According to HSE06+D3, In₄Bi₂Se₉ [P2₁/m, No. 11] has a cell volume (Z = 2) of 771.3 Å³ and a volume per atom of 25.71 Å³. According to Stillinger-Weber (force field), Zn₂HgCd₃Se₆ [Cm, No. 8] has a unit cell volume of 624.3 Å³ and a number of formula units Z of 2.